First-principles data

* KPt2S3 (space group R-3m): r²SCAN+SOC (remark: The undoped crystal's own electrons and holes change the coefficient by 10 μV/K or more up to 10¹⁸ per cm³ at 900 K, and the second set's often at heavier doping and lower temperature too. Those values hang on the gap, and on giving electrons and holes the same relaxation time. r2SCAN usually makes a gap too narrow. HSE06 gives these bands a gap of 2.03 eV) a-axis Seebeck coefficient α_a (undoped, T = 900 K) -629 μV K⁻¹, undoped c-axis Seebeck coefficient at 900 K -458 μV K⁻¹
* cubic trisodium bismuthide: HSE06+SOC thermopower S (undoped, T = 300 K) -65 μV K⁻¹, thermopower S (undoped, T = 600 K) -67 μV K⁻¹, thermopower S (undoped, T = 900 K) -86 μV K⁻¹
* TeSe5 (space group C2): HSE06+SOC Seebeck coefficient along the maximum-conductivity direction at zero doping and T = 900 K 90 μV K⁻¹
* ordered BaTe0.5Se1.5 (space group Immm, No. 71): r²SCAN+SOC (remark: The undoped crystal's own electrons and holes change the coefficient by 10 μV/K or more up to 10²¹ per cm³ at 300 K, up to 10²¹ at 600 K and up to 10²¹ at 900 K, and the second set's often at heavier doping and lower temperature too. Those values, of which some even have their sign reversed, hang on the overlap, and on giving electrons and holes the same relaxation time. r2SCAN can close a real gap. HSE06 gives these bands no gap) thermopower S (undoped, T = 600 K) -1 μV K⁻¹, thermopower S (undoped, T = 900 K) -3 μV K⁻¹
* RbBiSiS4 (space group P21/c, No. 14): r²SCAN+SOC Seebeck coefficient along the maximum-conductivity direction at zero doping and T = 900 K -146 μV K⁻¹, Seebeck coefficient S of the undoped material at 900 K along the axis of second-highest conductivity -867 μV K⁻¹, Seebeck coefficient S of the undoped material at 900 K along the principal axis of lowest conductivity 759 μV K⁻¹
* CaAg2SiTe4 (space group I-42m, No. 121): r²SCAN+SOC a-axis Seebeck coefficient α_a (undoped, T = 900 K) 221 μV K⁻¹, undoped c-axis Seebeck coefficient at 900 K 260 μV K⁻¹
* Ba4Bi2O (space group I4/mmm): r²SCAN+SOC (remark: The undoped crystal's own electrons and holes change the coefficient by 10 μV/K or more up to 10¹⁸ per cm³ at 600 K and up to 10¹⁹ at 900 K, and the second set's often at heavier doping and lower temperature too. Those values hang on the gap, and on giving electrons and holes the same relaxation time. r2SCAN usually makes a gap too narrow. HSE06 gives these bands a gap of 0.48 eV) thermopower S (undoped, T = 300 K) 54 μV K⁻¹, thermopower S (undoped, T = 600 K) 23 μV K⁻¹
* PrCuPb (space group P63/mmc, No. 194): HSE a-axis Seebeck coefficient α_a (undoped, T = 300 K) -7 μV K⁻¹, a-axis Seebeck coefficient α_a (undoped, T = 600 K) -16 μV K⁻¹, a-axis Seebeck coefficient α_a (undoped, T = 900 K) -22 μV K⁻¹, undoped c-axis Seebeck coefficient at 300 K 7 μV K⁻¹, undoped c-axis Seebeck coefficient at 600 K 6 μV K⁻¹, undoped c-axis Seebeck coefficient at 900 K -1 μV K⁻¹